Calculated properties

Crystal, Space group, Functional, Result
PtCu6In, P-6m2, BEEF-vdW, unit cell volume 111.6 Å³; number of formula units Z 1
niobium monophosphide, "I41md, tetragonal", PET-OMat-S+D3(BJ) (machine-learned potential), unit cell volume (8 atoms) 124.9 Å³